Calculated properties

## SrSbF7 [P-1], T = 300 K
r2SCAN results
cubic forces at classical thermal displacements percent of harmonic: 18
four phonon percent of heat carrying phonons scattering: 24
tunnelling percent of conductivity: 30

## Lu2PtSi [Amm2]
r2SCAN results
states at Fermi level with spin-orbit coupling: 0.56 per eV per atom
cohesive energy with spin-orbit coupling: 5.65 eV/atom

## Ag2(NO3)Br [Pnma]
r2SCAN results
electron mass (along b): 0.57 m_e
electron mass (along a): 2.5 m_e
electron mass (along c): 6.4 m_e

## Sc10RuPd3 [P6_3/mmc]
r2SCAN results
states at the Fermi level per eV per atom of its element (Sc 3d): 1.21
states at the Fermi level per eV per atom of its element (Ru 4d): 0.28
states at the Fermi level per eV per atom of its element (Pd 4d): 0.086

## GaAlAsSb [R3m]
r2SCAN results
formation energy: -0.35 eV/atom

## ordered Hg0.5Zn0.5Te [I-42d]
HISS results
remark: without LO-TO splitting
highest zone-center phonon frequency: 182 cm-1

## CoAl(110) on TiN(110)
r2SCAN+rVV10 results
work of separation: 2.97 J/m²
work of adhesion (at most twice the metal's surface energy): 2.97 J/m²
contact angle: 84 degrees
spacing: 1.94 Å

## Cu3AuGe [Cmcm]
r2SCAN results
formation energy: 0.06 eV/atom

## SrCaAg2P2 [P-3m1]
PET-OMAD-S (machine-learned potential) results
lowest optical phonon at the zone centre (negative if imaginary): 70.34 cm⁻¹

## 1L Sb2Te3 contacted by Ti3C2Cl2
r2SCAN+rVV10 results
unrelaxed work of separation: 0.232 J/m²
spacing: 3.54 Å
work function of the contact: 4.53 eV
change of vacuum level on adding the sheet: 0.0502 eV

## PdF4 [Fdd2]
r2SCAN results
mean electron effective mass: 7.10 m_e

## RbAuF2 [P6_3/mmc]
r2SCAN results
volume: 25.8 Å³/atom

## Hg2CuTi-type Fe2CrGa
r2SCAN results
colour CIELAB (L*): 77
colour CIELAB (a*): 4
colour CIELAB (b*): 1
colour CIELAB (C*): 4

## CsAgCl3 [I4/mmm]
HSE06 with spin–orbit coupling results
undoped conductivity over relaxation time (300 K): 100 ×10¹⁸ per Ω m s
undoped conductivity over relaxation time (600 K): 100 ×10¹⁸ per Ω m s
undoped conductivity over relaxation time (900 K): 100 ×10¹⁸ per Ω m s

## a-Al40O60, Rh_Al center
HSE06 results
remark: this method missed its lab check; a learned potential made the glass; often inside a band
standard deviation over sites of the vertical level above valence band (charge -1 to -2): 0.41 eV

## CaMg14Ti [Pm]
r2SCAN results
net magnetic moment: 0.00 μB/atom

## Zn4Ta2O9 [P-3c1]
Boltzmann equation in r2SCAN results
share of the lattice thermal conductivity that is tunnelling between modes at 300 K by the Boltzmann equation in r2SCAN: 22.86 %
ratio of the best direction's lattice thermal conductivity to the worst's at 300 K by the Boltzmann equation in r2SCAN: 1.09
lattice thermal conductivity in r2SCAN at 300 K in the worst direction: 2.80 W/(m K)
mean width of the phonons, as a share of their frequency, at 300 K by the Boltzmann equation in r2SCAN: 4.45 %
mean lattice thermal conductivity at 300 K by the Boltzmann equation in r2SCAN: 2.92 W/(m K)

## KPrP4O12 [P21]
r2SCAN results
nearest neighbours (P–O): 1.49 Å
nearest neighbours (Pr–O): 2.40 Å
nearest neighbours (K–O): 2.80 Å

## EuNiZnAl2 [I4mm]
PBEsol results
calculated band gap: 0.00 eV

## potassium cyanide [Cc], under 1.5 GPa
r2SCAN results
onset of strong absorption (10 per μm): 6.580 eV
reflectance at 589 nm: 4.692 %
refractive index at 589 nm: 1.553
extinction coefficient at 589 nm: 0.000
refractive index at 193 nm: 1.902
extinction coefficient at 193 nm: 0.122
experiment: KCN (Fm-3m) at ambient pressure: refractive index = 1.41 (single crystal, at 589 nm, 298 K)

## Bi5MnFe4O15 [P1]
HSE06 results
calculated band gap: 2.69 eV

## Cd3ZnSe4 [P-43m], holes
r2SCAN with spin–orbit coupling results
Seebeck coefficient at 900 K (doping 1e+18 per cm³): 682 μV/K
Seebeck coefficient at 900 K (doping 1e+19 per cm³): 493 μV/K
Seebeck coefficient at 900 K (doping 1e+20 per cm³): 300 μV/K
Seebeck coefficient at 900 K (doping 1e+21 per cm³): 142 μV/K

## CaCoIn5 [P4/mmm]
derived from PBEsol and from the RPA on formation and cohesion (on r2SCAN's orbitals) results
excess of the RPA's formation energy over the functional's: 0.039 eV per atom

## Ti3GeO8 [C222], p-type conduction
r2SCAN with spin–orbit coupling results
Seebeck coefficient at 600 K (doping 1e+18 per cm³): 815 μV/K
Seebeck coefficient at 600 K (doping 1e+19 per cm³): 617 μV/K
Seebeck coefficient at 600 K (doping 1e+20 per cm³): 420 μV/K
Seebeck coefficient at 600 K (doping 1e+21 per cm³): 231 μV/K

## Zr4C5 [I4/m]
r2SCAN results
formation energy: -0.17 eV/atom

## InCu4Sn [F-43m]
PBEsol results
bulk modulus: 114 GPa

## AgBi3O2(PO4)2 [P1], F_O center, Wyckoff position 1a at (0.82, 0.35, 0.01), chemical potentials set by the host's decomposition phases
r2SCAN with HSE06 band edges results
formation energy with Fermi level in mid gap: 0.96 eV

## Cs2Zn2PuTe4 [C2/m]
HSE06 results
calculated band gap: 0.00 eV

## RbNaS [P4/nmm], P on S's site
r2SCAN+rVV10 with HSE06 band edges results
unpaired electrons (charge +2): 1
unpaired electrons (charge +1): 2
unpaired electrons (charge 0): 1
unpaired electrons (charge -1): 0.00

## SrPbCdO2Br2 [Cm]
r2SCAN results
electrons per atom (filled shells, Pb 6s): 1.8
band centre from the valence band top (filled shells, Pb 6s): -5.64 eV
electrons per atom (filled shells, Pb 6p): 1.1
band centre from the valence band top (filled shells, Pb 6p): -2.37 eV
electrons per atom (filled shells, Cd 4d): 9.9
band centre from the valence band top (filled shells, Cd 4d): -7.29 eV

## SnNbF7 [P2_1/m]
r2SCAN+rVV10 results
volume: 13.2 Å³/atom

## TlScF6 [R-3], ε_[0001] = +1.2%, uniaxial
HSE06+BSE results
binding energy of the lowest direct exciton: 1.851 eV
energy of the lowest bright exciton: 4.487 eV
refractive index at 589 nm with excitons: 1.687